r²SCAN run on PdTl2Pb (space group Cmce) finished: theoretical density = 11.62 g/cm^3, signed distance to the hull of all other phases (positive above) = 28 meV atom⁻¹, cohesive energy per atom = 2.89 eV per atom, DOS at the Fermi level = 0.46 per eV per atom
PBEsol run on KLiCo2O4 (space group R-3m) finished: theoretical density = 5.07 g/cm^3
r²SCAN run on ZrMoC2 (space group P63/mmc) finished: theoretical density = 7.68 g/cm^3, signed distance to the hull of all other phases (positive above) = -8 meV atom⁻¹, cohesive energy per atom = 7.23 eV per atom, DOS at the Fermi level = 0.03 per eV per atom
r²SCAN run on Ir2GeSi (space group P21/m) finished: theoretical density = 13.50 g/cm^3, signed distance to the hull of all other phases (positive above) = 15 meV atom⁻¹, cohesive energy per atom = 6.23 eV per atom, DOS at the Fermi level = 0.51 per eV per atom
r2SCAN+rVV10 run on CsLiO (space group P21/c) finished: theoretical density = 4.54 g/cm^3, cohesive energy per atom = 3.33 eV per atom
r2SCAN+rVV10 run on LiNbOCl4 (space group C2) finished: theoretical density = 2.90 g/cm^3, signed distance to the hull of all other phases (positive above) = 36 meV atom⁻¹, cohesive energy per atom = 4.34 eV per atom
r2SCAN+rVV10 run on SrLaNi4 (space group F-43m) finished: theoretical density = 7.94 g/cm^3, signed distance to the hull of all other phases (positive above) = 116 meV atom⁻¹, cohesive energy per atom = 4.39 eV per atom, DOS at the Fermi level = 0.84 per eV per atom
PBE run on Rb2UO4 (space group I4/mmm) finished: theoretical density = 5.74 g/cm^3, signed distance to the hull of all other phases (positive above) = -88 meV atom⁻¹, cohesive energy per atom = 5.53 eV per atom
r²SCAN run on CaIr2P2 (space group P3121) finished: theoretical density = 9.07 g/cm^3
r²SCAN run on FeRuIr (space group Amm2) finished: theoretical density = 14.51 g/cm^3, signed distance to the hull of all other phases (positive above) = 118 meV atom⁻¹, cohesive energy per atom = 6.04 eV per atom, DOS at the Fermi level = 0.67 per eV per atom
r²SCAN run on Ba3Rh(CN)3 (space group P63/m) finished: theoretical density = 4.55 g/cm^3, signed distance to the hull of all other phases (positive above) = -94 meV atom⁻¹, cohesive energy per atom = 5.62 eV per atom
r2SCAN+rVV10 run on Hg3SnF6 (space group R-3) finished: theoretical density = 8.10 g/cm^3, cohesive energy per atom = 3.04 eV per atom
PBE run on Sc2RuB6 (space group P6/mmm) finished: theoretical density = 5.07 g/cm^3, signed distance to the hull of all other phases (positive above) = 117 meV atom⁻¹, cohesive energy per atom = 6.47 eV per atom, DOS at the Fermi level = 0.43 per eV per atom
r²SCAN run on ZnV2MoO9 (space group P4/n) finished: theoretical density = 3.69 g/cm^3, signed distance to the hull of all other phases (positive above) = 74 meV atom⁻¹, cohesive energy per atom = 5.41 eV per atom
r²SCAN run on BeCN2 (space group Pc) finished: theoretical density = 2.19 g/cm^3, signed distance to the hull of all other phases (positive above) = -77 meV atom⁻¹, cohesive energy per atom = 5.84 eV per atom
r²SCAN run on TmRh3Si2 (space group Imma) finished: theoretical density = 9.53 g/cm^3, signed distance to the hull of all other phases (positive above) = -28 meV atom⁻¹, DOS at the Fermi level = 0.15 per eV per atom
r²SCAN run on Pb2InS2I (space group R3m) finished: theoretical density = 6.36 g/cm^3, signed distance to the hull of all other phases (positive above) = 63 meV atom⁻¹, cohesive energy per atom = 3.12 eV per atom
optB86b-vdW run on Ta2TcSbS6 (space group C2/m) finished: theoretical density = 6.40 g/cm^3, signed distance to the hull of all other phases (positive above) = -6 meV atom⁻¹
r²SCAN run on CaVO2(SO3) (space group P-1) finished: theoretical density = 3.45 g/cm^3, cohesive energy per atom = 5.27 eV per atom
r²SCAN run on CeNi2 (space group Fd-3m) finished: theoretical density = 9.30 g/cm^3, cohesive energy per atom = 4.74 eV per atom
r²SCAN run on CaMg2Pt (space group Cmcm) finished: theoretical density = 5.20 g/cm^3, signed distance to the hull of all other phases (positive above) = -9 meV atom⁻¹, cohesive energy per atom = 3.47 eV per atom, DOS at the Fermi level = 0.55 per eV per atom
r²SCAN run on AgCuRu2O6 (space group Immm) finished: theoretical density = 7.49 g/cm^3, signed distance to the hull of all other phases (positive above) = 45 meV atom⁻¹, cohesive energy per atom = 4.52 eV per atom, DOS at the Fermi level = 0.23 per eV per atom
r²SCAN run on Co4Be3Si (space group I4/mmm) finished: theoretical density = 6.77 g/cm^3, cohesive energy per atom = 4.75 eV per atom, DOS at the Fermi level = 0.30 per eV per atom
r2SCAN+D4 run on CdSb2O4 (space group P21/m) finished: theoretical density = 6.18 g/cm^3, signed distance to the hull of all other phases (positive above) = 15 meV atom⁻¹